Calculated properties

crystal; space group; method; result
K3GaH6; Fm-3m; PET-OMAD-S (machine-learned potential); "conventional cell volume 607.2 Å³; number of formula units Z 4"
InTe; C2/m; DFT-LDA; "conventional cell volume 240.5 Å³; number of atoms in the cell 8"
InAlBN3; P3m1; DFT (PBEsol); conventional cell volume (Z = 1) 62.82 Å³
Ru2P; P-62m; r2SCAN meta-GGA; "conventional cell volume (Z = 3) 118.5 Å³; volume per atom 13.17 Å³"
HfZrCoNi; F-43m; r2SCAN meta-GGA; conventional cell volume (16 atoms) 258.1 Å³
CuZr2; I4/mmm; DFT (PBE); "conventional cell volume 117.0 Å³; number of formula units Z 2"
LiAlSiGeO6; P2; LAK; "conventional cell volume (10 atoms) 138.9 Å³; volume per atom 13.89 Å³"
Ta2WMoCo8; P3m1; r2SCAN meta-GGA; "conventional cell volume 150.7 Å³; number of formula units Z 1; volume per atom 12.56 Å³"
CsSrDyBr6; P-31c; r2SCAN+rVV10; "conventional cell volume 745.2 Å³; number of atoms in the cell 18"
CoSbO4; I41md; HSE06 hybrid DFT; "conventional cell volume 242.2 Å³; number of formula units Z 4"
CeSc(BO3)2; R-3; r2SCAN+U; "conventional cell volume (hexagonal axes) 350.1 Å³; number of formula units Z 3; volume per atom 11.67 Å³"
rock-salt CaTe; Fm-3m; DFT-LDA; conventional cell volume (8 atoms) 241.8 Å³
rhombohedral Sb; R-3m; r2SCAN+D3(BJ); "conventional cell volume (hexagonal axes) 182.8 Å³; number of atoms in the cell 6"
Rh; Im-3m; MEAM (force field); conventional cell volume (2 atoms) 28.76 Å³
Y2Pt; Pnma; PET-MAD-S 1.6 (machine-learned potential); "conventional cell volume 298.3 Å³; number of formula units Z 4; volume per atom 24.86 Å³"
WSi2; Fmmm; r2SCAN meta-GGA; "conventional cell volume (12 atoms) 161.0 Å³; volume per atom 13.42 Å³"
Ba2ZnSn; Fm-3m; SevenNet-0 (machine-learned potential); conventional cell volume (16 atoms) 594.9 Å³
Zr3NbCN3; Amm2; TM; conventional cell volume (16 atoms) 189.9 Å³
Ba3Sr7Ca2; Cmmm; r2SCAN meta-GGA; "conventional cell volume 1385 Å³; number of atoms in the cell 24; volume per atom 57.70 Å³"
TiV2Fe3; P-3m1; DFT (PBEsol); conventional cell volume (6 atoms) 70.37 Å³
LuY2Pd3Bi3; I-4m2; r2SCAN+rVV10; "conventional cell volume 437.2 Å³; number of atoms in the cell 18"
HfMo6P4; P-6m2; vdW-DF3-opt1; "conventional cell volume 161.0 Å³; number of atoms in the cell 11"
V2MoGe; Ama2; SevenNet-0 (machine-learned potential); "conventional cell volume 226.0 Å³; number of formula units Z 4"
D022 NbAl3; -; optB86b-vdW; "conventional cell volume 127.0 Å³; number of formula units Z 2"